VWNb2O8 (Cmm2) was studied in PET-OMat-S (machine-learned potential) (remark: not the ground state; doubtful: it relaxed to a cell whose proportions differ from the given one's by over 8%), where its unit cell volume equals 292.0 Å³, its number of atoms in the cell equals 24 and its volume per atom equals 12.17 Å³.
Within r2SCAN meta-GGA, Sc4Sn2N3 (P-3m1) is found to have a conventional cell volume of 137.2 Å³ and a number of formula units Z of 1.
Within r2SCAN meta-GGA, RuMo (P-6m2) is found to have a unit cell volume of 29.14 Å³ and a number of formula units Z of 1.
Within DFT (PBEsol), Mg2SSe (R-3m) is found to have a unit cell volume (hexagonal axes) of 225.4 Å³ and a number of formula units Z of 3.
LiVAsO5 (Pnma) was studied in DFT (PBE), where its unit cell volume equals 379.6 Å³ and its number of atoms in the cell equals 32.
2H-SiC (P63mc) was studied in PBE+D3(BJ), where its unit cell volume (4 atoms) equals 41.74 Å³.
Within DFT-LDA, Ga2CuPS6 (Cc) is found to have a cell volume V of 774.4 Å³ and a number of atoms in the cell of 40.
ordered SrPd9Sb1.5P3.5 (P3m1) was studied in r2SCAN meta-GGA, where its unit-cell volume (30 atoms) equals 544.8 Å³ and its volume per atom equals 18.16 Å³.
PbSnS2 (R-3m) was studied in MACE-MPA-0 (machine-learned potential), where its cell volume (hexagonal axes, 12 atoms) equals 314.1 Å³ and its volume per atom equals 26.18 Å³.
Mg7ZnO8 (P4/mmm) was studied in r2SCAN meta-GGA, where its unit-cell volume (16 atoms) equals 149.6 Å³ and its volume per atom equals 9.350 Å³.
Within r2SCAN meta-GGA, ZnB2H8 (I4122) is found to have a unit cell volume (Z = 4) of 574.2 Å³ and a volume per atom of 13.05 Å³.
Zn3Mg2Se2O3 (P1) was studied in DFT (PBEsol), where its volume of the conventional unit cell (10 atoms) equals 155.9 Å³ and its volume per atom equals 15.59 Å³.
Within GFN1-xTB (tight binding), fluorite-type nickel disilicide is found to have a cell volume V of 179.6 Å³ and a number of formula units Z of 4.
Na2TeO4 (I4/mmm) was studied in DFT (PBEsol), where its conventional cell volume (Z = 2) equals 184.0 Å³.
Within PET-OMat-S (machine-learned potential), FeIr5Ta2 (Amm2) is found to have a unit cell volume (16 atoms) of 235.5 Å³.
Nb3HfCN3 (Pm-3m) was studied in PET-OMAD-S (machine-learned potential), where its unit cell volume (Z = 1) equals 86.59 Å³ and its volume per atom equals 10.82 Å³.
Sc5Co4Pb (P4/mmm) was studied in DFT-LDA, where its conventional cell volume (10 atoms) equals 158.1 Å³.
Within r2SCAN meta-GGA, InAgSn (P4/nmm) is found to have a unit cell volume of 138.4 Å³ and a number of formula units Z of 2.
Within r²SCAN+SOC, Ag2CaSe4 (I41/a) is found to have a unit-cell volume of 689.7 Å³ and a number of atoms in the cell of 28.
Within r2SCAN meta-GGA, Pd5CdAs (P4/mmm) is found to have a volume of the conventional unit cell of 112.9 Å³ and a number of formula units Z of 1.
Within r2SCAN meta-GGA, Ir2RhNi2 (C2/m) is found to have a unit cell volume (Z = 2) of 127.1 Å³.
Within r2SCAN meta-GGA, β-tin(II) tetraborate is found to have a unit cell volume of 205.0 Å³ and a number of atoms in the cell of 24.
wurtzite mercury(II) sulfide was studied in PET-OMat-S (machine-learned potential), where its unit cell volume (4 atoms) equals 108.1 Å³.
MoW2Ta (Immm) was studied in r2SCAN meta-GGA, where its unit-cell volume equals 130.1 Å³ and its number of atoms in the cell equals 8.
Within GAM, ZrTaC (P31m) is found to have a unit cell volume (9 atoms) of 136.0 Å³.
N3O16Zr4P2HF10 (P1) was studied in HSEsol, where its unit-cell volume equals 661.7 Å³ and its number of formula units Z equals 1.
Cu5ZrSb (P4/mmm) was studied in PET-MAD-S 1.6 (machine-learned potential) (remark: doubtful: it relaxed to a cell whose proportions differ from the given one's by over 8%), where its cell volume equals 112.7 Å³ and its number of formula units Z equals 1.
Within HSE06 hybrid DFT, VNbTa2O10 (Pm) is found to have a cell volume V (14 atoms) of 236.0 Å³.
Within r2SCAN meta-GGA, cubic molybdenum monocarbide is found to have a cell volume V (Z = 4) of 83.13 Å³.
Ag2CaSiSe4 (I222) was studied in HSE06 hybrid DFT, where its volume of the unit cell (Z = 2) equals 399.2 Å³ and its volume per atom equals 24.95 Å³.
Within r2SCAN meta-GGA, Ge5SSeTe3 (Cm) is found to have a cell volume of 516.4 Å³ and a number of formula units Z of 2.
Within DFT (PBE), FeRe3SmGe2 (Pnnm) is found to have a cell volume V of 470.4 Å³, a number of formula units Z of 4 and a volume per atom of 16.80 Å³.